When the Mössbauer hyperfine parameters of 121Sb in Tl2PaSb2Se6 (C2/m) is calculated with r²SCAN+rVV10, the antimony isomer shift referenced to InSb is -7.98 mm/s, the Sb Mössbauer quadrupole coupling constant e²qQ is 1.21 mm/s, the EFG tensor eigenvalue Vzz for Sb is -2.75 ×10²¹ V/m² and the quadrupole asymmetry parameter for antimony is 0.03.

When SrSnSe2 (P21/m) is calculated with r²SCAN+rVV10, the mean atoms-in-molecules (AIM) basin volume for Sr is 19.3 Å^3, the mean atoms-in-molecules (AIM) basin volume for Sn is 25.4 Å^3 and the mean atoms-in-molecules (AIM) basin volume for Se is 36.1 Å^3.

When the Mössbauer hyperfine parameters of 121Sb in CuSnSb2 (I-42d) is calculated with r²SCAN+rVV10, the antimony isomer shift referenced to InSb is -0.52 mm/s, the Sb Mössbauer quadrupole coupling constant e²qQ is 9.10 mm/s, the EFG tensor eigenvalue Vzz for Sb is -20.8 ×10²¹ V/m² and the quadrupole asymmetry parameter for antimony is 0.66.

We ran r²SCAN+rVV10 on PbTlSeBr (R3m) and found that its me* is 0.46 m_0.

We ran HSE06 on Ba2LaGaS5 (P-1) and found that its optical dielectric constant is 4.79, its n is 2.19, its birefringence Δn is 0.068, its optical reflectivity at photon energies below Eg is 0.139 and its electronic polarizability volume is 32.9 Å³ per formula unit.

We ran r2SCAN on Eu3(BO3)2 (C2/c) and found that its mean atoms-in-molecules (AIM) basin volume for Eu is 18.4 Å^3, its mean atoms-in-molecules (AIM) basin volume for B is 1.6 Å^3 and its mean atoms-in-molecules (AIM) basin volume for O is 14.9 Å^3.

We ran r2SCAN on Ba2CaB6O12 (R-3c) and found that its K/G is 2.66, its longitudinal speed of sound is 4.85 km s⁻¹, its shear wave velocity is 2.43 km s⁻¹, its mean sound velocity vm is 2.72 km s⁻¹, its characteristic Debye temperature Θ is 349 K and its minimal lattice thermal conductivity (k_min) is 1.0 W/(m K).

When Cs2BaI4 (C2/m) is calculated with r²SCAN+rVV10, the volume is 50.5 A^3/atom.

When K2LiSbBr6 (R-3) is calculated with r²SCAN+rVV10, the enthalpy of formation is -1.40 eV per atom.

When CaPd2Zn9 (I41/amd) is calculated with r2SCAN (remark: metallic, and in good metals electrons carry most of the heat), the K/G is 4.53, the longitudinal speed of sound is 4.09 km s⁻¹, the shear wave velocity is 1.69 km s⁻¹, the mean sound velocity vm is 1.91 km s⁻¹, the characteristic Debye temperature Θ is 227 K and the minimal lattice thermal conductivity (k_min) is 0.66 W/(m K).

When Cs2SnVCl6 (Fm-3m) is calculated with r²SCAN+U+rVV10, the V–Cl nearest-neighbor distance is 2.49 Å, the Sn–Cl nearest-neighbor distance is 2.77 Å and the Cs–Cl nearest-neighbor distance is 3.73 Å.

When CsYS2O8 (P-3m1) is calculated with PBEsol, the c33 is 24.39 GPa, the c44 is 2.97 GPa, the Hill-averaged Poisson ratio is 0.380, the aggregate compressional wave velocity VP is 3.326 km s⁻¹, the aggregate shear-wave velocity VS is 1.463 km s⁻¹ and the Debye temperature from elastic constants is 186.4 K.

When a vacant Lu site (VLu) in pyrochlore lutetium stannate is calculated with r²SCAN with HSE06 band edges, the spectral width of the emission at T = 300 K (e⁻ capture, initial q = -2) is 0.66 eV.

When Sn4As3 (R-3m) is calculated with r²SCAN+rVV10, the unscreened Drude plasma frequency ħω_p is 5.18 eV, the lowest bare plasma energy over all polarisations is 3.87 eV, the ħω of the lowest plasmon is 15.72 eV, the plasmonic figure of merit −ε′/ε″ at 633 nm is 0.41, the fraction of incident sunlight absorbed by an opaque specimen is 28 % and the T_vis of a 10 nm film is 8 %.

When a Sn antisite on the Ca site (SnCa) in Ca2Al2Sn2O9 (Pbcn) is calculated with HSE06 (remark: further charges may be stable), the (2+/0) transition level above the valence band is 2.97 eV and the (2+/0) transition level below the conduction band is 1.87 eV.

We ran r2SCAN on Ta4C3 (R3m) and found that its single-crystal elastic constant C11 is 562 GPa, its single-crystal elastic constant C12 is 169 GPa, its single-crystal elastic constant C13 is 166 GPa, its single-crystal elastic constant C33 is 564 GPa, its single-crystal elastic constant C44 is 144 GPa and its single-crystal elastic constant C14 is 1.8 GPa.

We ran WC on ordered Sc0.6Al0.4N (R-3m) (+1% biaxial strain in the (0001) plane) and found that its theoretical minimum direct band gap is 1.543 eV.

We ran r2SCAN on vanadium tetraphosphide (VP4) (C2/c) and found that its one-dimensional rms displacement of V atoms at 298 K is 0.069 Å and its one-dimensional rms displacement of P atoms at 298 K is 0.072 Å.

We ran r²SCAN+rVV10 shifted to the HSE06 gap on Rb3Cu3P2 (R-3m) and found that its zero-frequency electronic refractive index is 2.53, its optical dielectric constant is 6.41, its refractive index at a wavelength of 589 nm is 3.00, its long-wavelength Δn is 0.179, its birefringence (λ = 589 nm) is 0.444 and its direct absorption edge (α = 1 μm⁻¹) is 2.38 eV.

When La6In2ON (Fm-3m) is calculated with r²SCAN+rVV10, the In 5p orbital occupancy per atom is 2.2, the occupied In 5p band center relative to the Fermi level is -1.26 eV, the O 2p orbital occupancy per atom is 4.7, the occupied O 2p band center relative to the Fermi level is -5.28 eV, the N 2p orbital occupancy per atom is 3.8 and the occupied N 2p band center relative to the Fermi level is -3.20 eV.

When CaCo2As2 (I4/mmm) is calculated with PBEsol, the enthalpy of formation is -0.65 eV per atom.

When GaSb(100) [F-43m] on top of YNiSb(100) [F-43m], fit 3 is calculated with r²SCAN+rVV10, the W_sep is 1.91 J/m^2, the shortest interfacial contact distance is 2.58 Å and the interface dipole (ID) is 0.850 eV.

We ran r2SCAN on dihafnium sulfide (Hf2S) (P-3m1) and found that its single-crystal elastic constant C11 is 219 GPa, its single-crystal elastic constant C12 is 93.2 GPa, its single-crystal elastic constant C13 is 101 GPa, its single-crystal elastic constant C33 is 221 GPa, its single-crystal elastic constant C44 is 100 GPa and its single-crystal elastic constant C14 is -40.8 GPa.

We ran r²SCAN with spin–orbit coupling on β-digallium triselenide and found that its intrinsic thermopower at 900 K is -645 μV/K.

When RbTaWO6 (Imma) is calculated with r2SCAN, the volume is 15.4 A^3/atom.

When BiCu6O8 (Fm-3m) is calculated with r²SCAN+U, the N_6s(EF) of Bi in states/(eV·Bi atom) is 0.16, the N_6p(EF) of Bi in states/(eV·Bi atom) is 0.001, the N_3d(EF) of Cu in states/(eV·Cu atom) is 0.006 and the N_2p(EF) of O in states/(eV·O atom) is 0.061.

We ran r2SCAN on CdP3 (Pmmn) and found that its EFG tensor eigenvalue Vzz for Cd is 3.37 ×10²¹ V/m² and its quadrupole asymmetry parameter for cadmium is 0.38.

We ran r²SCAN with HSE06 band edges on interstitial As (As(i)) in GeAs2O4 (P21/c) (remark: further charges may be stable) and found that its E_ZPL (hole capture, initial charge -3) is 2.32 eV, its relaxation energy E_rel (hole capture, initial charge -3) is 0.99 eV, its peak emission energy Eem for hole capture at charge -3 (if radiative) is 1.33 eV and its PL band width W(300 K) for hole capture by the -3 state is 0.57 eV.

We ran r²SCAN+U on Ac3NiAl2O9 (P-3m1) and found that its μ_Ni is 1.29 Bohr magnetons.

When K2InCl5·H2O (Pnma) is calculated with r2SCAN, the O 2p orbital occupancy per atom is 4.9, the band center ε_2p − E_VBM of occupied O states is -4.37 eV, the H 1s orbital occupancy per atom is 0.4, the band center ε_1s − E_VBM of occupied H states is -7.06 eV, the Cl 3p orbital occupancy per atom is 5.6 and the band center ε_3p − E_VBM of occupied Cl states is -0.94 eV.

When U4C2N (R-3m) is calculated with r2SCAN, the mean atoms-in-molecules (AIM) basin volume for U is 17.9 Å^3, the mean atoms-in-molecules (AIM) basin volume for C is 13.0 Å^3 and the mean atoms-in-molecules (AIM) basin volume for N is 12.0 Å^3.

We ran r²SCAN+rVV10 on ordered CaI0.5Br1.5 (R-3m) and found that its enthalpy of formation is -2.18 eV per atom.